DFT results

monoclinic CdCuS3Sc (space group Cm, No. 8) by HSE06 => theoretical smallest direct gap 2.535 eV
Cu2ScGaO4 (space group P-3m1), Cu vacancy, in the growth that favours it most by r2SCAN with HSE06 band edges => midgap formation energy 0.72 eV
monoclinic F5KLiRh (space group C2/c, No. 15) by r2SCAN => theoretical bandgap energy 1.68 eV
tetragonal Cu2O4Sr (space group I41/a, No. 88), Cl at the O position, reservoirs: phases into which the host would decompose by r2SCAN with HSE06 band edges => defect formation energy ΔHD,q (q = +1, EF = EV) 0.91 eV, defect formation energy ΔHD,q (q = 0, EF = EV) 2.56 eV, defect formation energy ΔHD,q (q = -1, EF = EV) 5.40 eV
monoclinic AlIrO3 (space group Pc, No. 7) by r2SCAN => crystallographic density Dx 9.01 g cm⁻³, energy relative to competing phases 90 meV per atom, cohesive energy of the solid 5.84 eV/atom, electronic density of states at the Fermi level N(EF) 0.28 per eV per atom
rhombohedral CoO6Sr4 (space group R-3c, No. 167), (01-12) surface plane, terminated by a half layer of Sr, with O beneath by r2SCAN+U => average surface energy of the two slab faces 1.18 J m-2, depth of empty surface states below the conduction band minimum 0.60 eV, mean tensile surface stress τ (in-plane average) 1.5 N/m
orthorhombic In2IrO6 (space group Pnnm, No. 58) by r2SCAN => energy above the convex hull 86 meV per atom, cohesive energy of the solid 4.48 eV/atom, crystallographic density Dx 7.21 g cm⁻³, spin-orbit-corrected formation energy per atom -1.270 eV/atom
Sc3Mg3In2 (space group Amm2) by r2SCAN => N(EF) 0.44 per eV per atom